{"compound": "Ge4TeSe3", "space_group": "R3m", "method": "r2SCAN+rVV10", "hull distance [meV atom⁻¹]": 65, "cohesion energy [eV atom⁻¹]": 3.49, "volumetric mass density [g/cm3]": 5.56, "heat of formation with spin-orbit effects included [eV atom⁻¹]": -0.131}
{"compound": "rhombohedral Lu₆UO₁₂", "space_group": "#148", "method": "r2SCAN", "hull distance [meV atom⁻¹]": 0.0, "cohesion energy [eV atom⁻¹]": 7.25, "volumetric mass density [g/cm3]": 9.69, "heat of formation with spin-orbit effects included [eV atom⁻¹]": -3.807}
{"compound": "orthorhombic Mg₂GeSe₄", "space_group": "#62", "method": "r2SCAN", "hull distance [meV atom⁻¹]": 0.0, "cohesion energy [eV atom⁻¹]": 3.48, "volumetric mass density [g/cm3]": 4.32}
{"compound": "orthorhombic MnScGaS₄", "space_group": "#62", "method": "r2SCAN", "hull distance [meV atom⁻¹]": 21, "cohesion energy [eV atom⁻¹]": 4.52, "volumetric mass density [g/cm3]": 3.43}